First-principles data

zinc-blende beryllium sulfide in F-43m, #216, (001) in-plane biaxial strain of -3% by PET-OMat-S (machine-learned potential) => energy difference ΔE with respect to the unstrained lattice 14.80 meV/atom, mean in-plane stress σ∥ (positive = tensile) -5.656 GPa
ordered In0.5Al0.5P0.75As0.25 in R3m, #160, (0001) in-plane biaxial strain of +1.5% by optB86b-vdW => energy difference ΔE with respect to the unstrained lattice 4.711 meV/atom, mean in-plane stress σ∥ (positive = tensile) 2.086 GPa
CsH2I in Pmmn, #59, +2.4% biaxial strain in (001), no Poisson relaxation by MS2 => energy difference ΔE with respect to the unstrained lattice 1.992 meV/atom, mean in-plane stress σ∥ (positive = tensile) 0.415 GPa
lithium nitride in Pm-3m, #221, +2% strain along the [001] axis, no transverse cell relaxation by vdW-DF-cx => energy difference ΔE with respect to the unstrained lattice 1.822 meV/atom, uniaxial stress σ (positive in tension) 1.943 GPa
PbSnSeS in Pmm2, #25, +3% biaxial strain in (100), no Poisson relaxation by SevenNet-l3i5 (machine-learned potential) => energy difference ΔE with respect to the unstrained lattice 13.29 meV/atom, mean in-plane stress σ∥ (positive = tensile) 2.324 GPa
Al4CO4 in Cmc21, +2.25% uniaxial strain along [001], other dimensions held by DFT-PBEsol => energy difference ΔE with respect to the unstrained lattice 3.992 meV/atom, uniaxial stress σ (positive in tension) 4.552 GPa
yttrium fluorosulfide in Pnma, #62, (001) in-plane biaxial strain of -1% by PET-MAD-S 1.6 (machine-learned potential) => energy difference ΔE with respect to the unstrained lattice 1.493 meV/atom, mean in-plane stress σ∥ (positive = tensile) -1.192 GPa
ordered Sn0.5Ge0.5 in Imm2, #44, strained +2.25% in shear between [010] and [100] by DFT-PBEsol => energy difference ΔE with respect to the unstrained lattice 1.075 meV/atom, shearing stress 0.535 GPa